Computed values

VAu2 (Cmcm, no. 63) was studied in DFT (r2SCAN), where its volume of the unit cell (Z = 4) equals 200.6 Å³.
Within DFT (r2SCAN), Rb3GdHf2O4N2 (C2/m, no. 12) is found to have a volume of the conventional unit cell (24 atoms) of 391.4 Å³.
TaVC (P3m1, no. 156) was studied in DFT (r2SCAN), where its volume of the unit cell (Z = 1) equals 37.07 Å³ and its volume per atom equals 12.36 Å³.
Within DFT (r2SCAN), rubidium metatitanate (Rb2TiO3) (Cmce, no. 64) is found to have a volume of the unit cell of 956.6 Å³ and a number of formula units Z of 8.